Within DFT-PBEsol, SrRu2O6 in P63/mcm is found to have a volume of the unit cell (Z = 2) of 243.7 Å³.
Within PBE+U, VCrTlO$_5$ in Pmn2$_1$, no. 31 is found to have a volume of the conventional unit cell (Z = 2) of 295.2 Å³.